Ti2AlC (0001)/bismuth oxytelluride (103) | r2SCAN+rVV10 (remark: this method failed a lab check: work of separation) | work of separation (WoS) 3.92 J/m2
NbAuGa in P21/m | r2SCAN meta-GGA | electron occupation of the 4p subshell per gallium atom 2.3 | occupied Ga 4p band centre relative to EF -3.41 eV
AgBi2SnSe4 in P2/m | r2SCAN+rVV10 | interband part of Im ε(ω) at a photon energy of 0.5 eV 39 | interband part of Im ε(ω) at a photon energy of 0.75 eV 16 | interband part of Im ε(ω) at a photon energy of 1 eV 11 | interband part of Im ε(ω) at a photon energy of 1.25 eV 14 | interband part of Im ε(ω) at a photon energy of 1.5 eV 22 | interband part of Im ε(ω) at a photon energy of 2 eV 31
Au2SnS3 in Cmc21 | HSE06+SOC | a-axis Seebeck coefficient αa (undoped, T = 900 K) -108 μV/K | Seebeck coefficient along b at zero doping and T = 900 K -670 μV/K | intrinsic Scc(900 K) 203 μV/K
Li8IrO6 in R-3 | GW (G0W0@HSE06) | theoretical bandgap energy 2.60 eV
α-zinc phosphate | r2SCAN meta-GGA | average Bader volume of Zn 11.0 Å³ | average Bader volume of P 2.8 Å³ | average Bader volume of O 16.0 Å³
(100) cubic silicon nitride surface, a half layer of Si termination above Si2N4, from the bulk band edges | r2SCAN meta-GGA | conduction band minimum below the vacuum level 3.06 eV [lab value: Si3N4 (amorphous): surface electron affinity 2.1 eV]
Bi2Ni2S5 in C2/m | r2SCAN+rVV10 | theoretical bandgap energy 0.67 eV
YBiO4 in I41/a | r2SCAN+rVV10 | theoretical density 7.67 g/cm³ | formation energy ΔEcp relative to the most competing phases 9 meV per atom | cohesive energy per atom 5.32 eV/atom
La2Rh4Bi3Sb in P-4m2 | r2SCAN meta-GGA | electron occupation of the 5p subshell per antimony atom 3.3 | occupied Sb 5p band centre relative to EF -3.75 eV
TlPbNdBr6 in P-31c | r2SCAN+rVV10 (remark: 4f levels left out) | hull distance 68 meV per atom | theoretical density 5.02 g/cm³ | heat of formation with spin-orbit effects included -1.437 eV/atom
Cd4OF6 in P42/nmc, electrons | r2SCAN+SOC | S (600 K, doping 1e+18 cm⁻³) -456 μV/K | S (600 K, doping 1e+19 cm⁻³) -262 μV/K | S (600 K, doping 1e+20 cm⁻³) -98 μV/K
Hf2PdZn3 in P6/mmm | r2SCAN meta-GGA | electric field gradient (EFG) Vzz at palladium nuclei 11.2 ×10²¹ V/m² | quadrupole asymmetry parameter for palladium 0.00 | abs(CQ) for Pd 179 MHz | highest nuclear quadrupole resonance frequency of palladium 53.7 MHz | electric field gradient (EFG) Vzz at zinc nuclei 6.57 ×10²¹ V/m² | quadrupole asymmetry parameter for zinc 0.40
Nb2VB6 in P6/mmm | r2SCAN meta-GGA | 4d-projected local density of states at the Fermi level per eV per niobium atom 0.68 | 3d-projected local density of states at the Fermi level per eV per vanadium atom 1.15 | 2p-projected local density of states at the Fermi level per eV per boron atom 0.095
Sn2OF5 in C2/m | r2SCAN meta-GGA | single-axis rms displacement u_rms (Sn, 0 K) 0.036 angstrom | single-axis rms displacement u_rms (O, 0 K) 0.056 angstrom | single-axis rms displacement u_rms (F, 0 K) 0.070 angstrom
La2CuGa4Al3 in P-4m2 | r2SCAN meta-GGA | electric field gradient (EFG) Vzz at lanthanum nuclei 4.27 ×10²¹ V/m² | quadrupole asymmetry parameter for lanthanum 0.62 | abs(CQ) for La 21.3 MHz | highest nuclear quadrupole resonance frequency of lanthanum 4.37 MHz | electric field gradient (EFG) Vzz at copper nuclei -2.51 ×10²¹ V/m² | quadrupole asymmetry parameter for copper 0.00
Sr3Pt2In3 in C2/m | r2SCAN meta-GGA | electronic DOS at the Fermi energy 0.43 per eV per atom
ScRhCu4 in F-43m | r2SCAN meta-GGA | electric field gradient (EFG) Vzz at scandium nuclei 0.00 ×10²¹ V/m² | electric field gradient (EFG) Vzz at rhodium nuclei 0.00 ×10²¹ V/m² | electric field gradient (EFG) Vzz at copper nuclei -1.27 ×10²¹ V/m² | quadrupole asymmetry parameter for copper 0.00 | abs(CQ) for Cu 6.74 MHz | highest nuclear quadrupole resonance frequency of copper 3.37 MHz
Mn2Bi in P4/nmm | HSE06 hybrid DFT (remark: not the ground state) | average DOS within approximately ±0.2 eV of the Fermi level 0.247 states/eV per atom | spin polarization near EF -2.59 % | largest local spin magnetic moment μ_spin 4.541 Bohr magnetons
Ba4BiPBr2 in P2/m | r2SCAN+rVV10 | electron band mass 0.46 m_0
SrCaSn in Pnma | HSE06 hybrid DFT | theoretical bandgap energy 0.67 eV
α-calcium fluoride, La–H defect pair (La_Ca–H_i) | HSE06 hybrid DFT | metastable charge-state transition level (+1/0) referenced to the VBM 4.73 eV | metastable charge-state transition level (+1/0) under the CBM 4.72 eV
SrTi4O8 in C2/m | r2SCAN+U | average volume per atom 14.3 Å^3/atom
SrMg2As2 in P-3m1 | r2SCAN+rVV10 | electric field gradient (EFG) Vzz at strontium nuclei -0.91 ×10²¹ V/m² | quadrupole asymmetry parameter for strontium 0.00 | abs(CQ) for Sr 6.73 MHz | highest nuclear quadrupole resonance frequency of strontium 1.12 MHz | electric field gradient (EFG) Vzz at magnesium nuclei 0.159 ×10²¹ V/m² | quadrupole asymmetry parameter for magnesium 0.00
silver hexafluorotitanate (Ag2TiF6) in P-31m, holes | r2SCAN+SOC (remark: The holes are so heavy that they may hop rather than move in bands, which the calculation assumes) | maximum power factor divided by relaxation time at 300 K 14 ×10¹⁰ W/(m K² s) | maximum power factor divided by relaxation time at 600 K 12 ×10¹⁰ W/(m K² s) | maximum power factor divided by relaxation time at 900 K 10 ×10¹⁰ W/(m K² s)
Sc3CoCu2 in Cmmm | r2SCAN meta-GGA | abs(CQ) for Cu 3.32 MHz | highest nuclear quadrupole resonance frequency of copper 1.75 MHz
BaAcAlSe4 in P21/m | r2SCAN+rVV10 | average Bader charge of Ba 1.50 e | average Bader charge of Al 2.24 e | average Bader charge of Ac 2.03 e | average Bader charge of Se -1.44 e
Mo2Ru3Ag2Rh in Amm2 | HSE06 hybrid DFT | average volume per atom 14.6 Å^3/atom
SnAs2Te4 in R-3m | r2SCAN+rVV10 shifted to the HSE06 gap | theoretical absorption onset energy minus bandgap 0.08 eV | absorption threshold for vertical transitions at α = 10 μm⁻¹ 0.71 eV | coefficient of direct absorption for 589 nm light 120 per μm | η_max of an ideal 0.5 μm thick solar cell (direct transitions only) 10.8 %
Ni3AuBi8 in R-3 | r2SCAN meta-GGA | theoretical bandgap energy 0.00 eV
(010) BaFe2(P2O7)F2 surface in Pmmn, a half layer of Fe termination above O, from the bulk band edges | r2SCAN+U | E_vac − E_VBM 5.34 eV
ordered Hf0.5Zr0.5N in R-3m | r2SCAN meta-GGA | root-mean-square Fermi speed ⟨v_F²⟩^(1/2) 9.38 10⁵ m/s | ωp (E ∥ a) 8.13 eV | Drude plasma frequency for E ∥ b 8.13 eV | intraband plasma frequency for c-axis polarisation 7.07 eV